First-principles data

AM05 run on CaGeS4Tl2 (space group I-42m) finished: unit cell volume = 402.8 Å³, number of atoms in the cell = 16
r2SCAN+rVV10 run on Ba2CuO2Cl2 (space group P21/m) finished: volume of the unit cell (Z = 2) = 310.1 Å³
r2SCAN meta-GGA run on intermetallic Ni3InGa2 (space group P6/mmm) finished: cell volume = 179.6 Å³, number of atoms in the cell = 12
GGA-PBE run on CGeSn2 (space group Pm) finished: cell volume (16 atoms) = 345.2 Å³
r2SCAN meta-GGA run on niobium technetium oxide NbTcO4 (space group P-42_1m) finished: volume of the unit cell (12 atoms) = 135.4 Å³
r2SCAN+rVV10 run on CaSc3Mg2 (space group P-6m2) finished: volume of the conventional unit cell (6 atoms) = 159.0 Å³
MACE-MPA-0 (machine-learned potential) run on Fe (space group Fm-3m) finished: cell volume (4 atoms) = 41.18 Å³
MACE-MPA-0 (machine-learned potential) run on intermetallic ZnZr2Sn (space group I4/mmm) finished: unit-cell volume (Z = 2) = 162.8 Å³